Simulation summary

r2SCAN+D4 run on Cu5Al2Si [I4/mmm], (100) surface, 7.5 Å film (remark: doubtful: the cells may differ in a second way, such as a distortion that only some of them made, so their differences needn't come from the stated change) finished: DOS near EF (about ±0.2 eV) = 0.260 states/eV per atom
HSE06 run on CaMgPd₂Si₂ [P3̄m1, no. 164], in the unit cell of CaMgPd₂Ga₂ finished: DOS near EF (about ±0.2 eV) = 0.359 states/eV per atom
optB88-vdW run on LiRuAs [P6̄2m, no. 189] finished: DOS near EF (about ±0.2 eV) = 0.339 states/eV per atom
LDA run on 6R-tantalum disulfide finished: DOS near EF (about ±0.2 eV) = 0.596 states/eV per atom
HSE06 run on Hf₂TaN₂ [R3̄m, no. 166] finished: DOS near EF (about ±0.2 eV) = 0.297 states/eV per atom
rVV10 run on Y2OBr2 [C2/m] finished: DOS near EF (about ±0.2 eV) = 0.610 states/eV per atom, shear modulus (VRH average) = 16.51 GPa, VRH-averaged elastic modulus E = 42.60 GPa, Poisson's ratio νH in the Hill approximation = 0.290
LDA run on Nb2MnIr2NiAl2 [P-4m2] finished: DOS near EF (about ±0.2 eV) = 0.617 states/eV per atom
vdW-DF-cx run on RuPt [P4/mmm] finished: DOS near EF (about ±0.2 eV) = 1.399 states/eV per atom, average Fermi velocity = 4.862 10⁵ m/s